Computed values

r²SCAN+rVV10 gives MnPS3 in C2/m a square root of the per-axis mean-square displacement (MSD) of Mn at 298 K of 0.124 angstrom, a square root of the per-axis mean-square displacement (MSD) of P at 298 K of 0.095 angstrom and a square root of the per-axis mean-square displacement (MSD) of S at 298 K of 0.109 angstrom.